DFT results

BiInS3 (Pnma); r2SCAN+rVV10 and r2SCAN; position of the strongest Raman peak: 274 cm-1; % of total integrated Raman intensity in the dominant peak: 37; absolute Raman efficiency of the dominant peak: 7400 ×10⁻⁹ per cm per sr; total Raman scattering efficiency: 20000 ×10⁻⁹ per cm per sr; average electronic dielectric constant: 8.77